VReS4 (Pmma) (temperature: 300) was studied in Boltzmann equation in r²SCAN+rVV10, where its average lattice thermal conductivity at 300 K (r2SCAN+rVV10) equals 46.7 W m-1 K-1, its lattice contribution to the thermal conductivity along the least conducting axis at 300 K, calculated by solving the BTE with the r²SCAN functional equals 3.13 W m-1 K-1, its lattice thermal conductivity anisotropy ratio κ_max/κ_min at 300 K (BTE, r2SCAN) equals 25.95, its average phonon broadening relative to mode frequency at 300 K from the BTE with the r2SCAN functional equals 0.25 % and its off-diagonal fraction κ_OD/κ_L at 300 K (BTE, r2SCAN) equals 0.19 %.

Within Boltzmann equation in r²SCAN+rVV10, ordered In₀.₅Ga₂.₅S₄ (Cc) (temperature: 300) is found to have an average lattice thermal conductivity at 300 K (r2SCAN+rVV10) of 0.81 W m-1 K-1, a lattice contribution to the thermal conductivity along the least conducting axis at 300 K, calculated by solving the BTE with the r²SCAN functional of 0.66 W m-1 K-1, a lattice thermal conductivity anisotropy ratio κ_max/κ_min at 300 K (BTE, r2SCAN) of 1.43, an average phonon broadening relative to mode frequency at 300 K from the BTE with the r2SCAN functional of 2.80 % and an off-diagonal fraction κ_OD/κ_L at 300 K (BTE, r2SCAN) of 25.00 %.